Calculated properties

crystal; space group; theory; hole effective mass in the Fröhlich model [m_e]; Fröhlich-model mass m* of conduction electrons [m_e]
CdS; P63mc; r2SCAN meta-GGA; 0.92; 0.16
BaErCuSe₃; Cmcm; r2SCAN meta-GGA; 0.63; 0.58